DFT results

| Compound | Case | Method | Remark | Result |
|---|---|---|---|---|
| amorphous SrTiO3 | interstitial N | DFT-HSE06 | this method failed its lab check; a learned potential made the glass | standard deviation of the (+1/0) charge transition level above the VBM across sites 0.32 eV; standard deviation of the (0/-1) charge transition level above the VBM across sites 0.29 eV; standard deviation of the (-1/-2) charge transition level above the VBM across sites 0.39 eV; standard deviation of the (-2/-3) charge transition level above the VBM across sites 0.77 eV; standard deviation of the (+1/-1) charge transition level above the VBM across sites 0.23 eV; standard deviation of the (-1/-3) charge transition level above the VBM across sites 0.51 eV |
| a-Al28.57Mg14.29O57.14 (at.%) | titanium dopant on a magnesium site | DFT-HSE06 | this method failed its lab check; a learned potential made the glass; often metastable; the carrier often lies away from the defect | standard deviation of the (0/-1) charge transition level above the VBM across sites 0.21 eV |
| amorphous InGaZnO4 | Co on the Ga site | DFT-HSE06 | this method failed its lab check; a learned potential made the glass | standard deviation of the (+1/0) charge transition level above the VBM across sites 0.20 eV; standard deviation of the (0/-1) charge transition level above the VBM across sites 0.25 eV |
| a-Zr18.18Al18.18O63.64 (at.%) | bromine interstitial defect | DFT-HSE06 | this method failed its lab check; a learned potential made the glass | standard deviation of the (+1/0) charge transition level above the VBM across sites 0.35 eV; standard deviation of the (0/-1) charge transition level above the VBM across sites 0.36 eV; standard deviation of the (+1/-1) charge transition level above the VBM across sites 0.32 eV |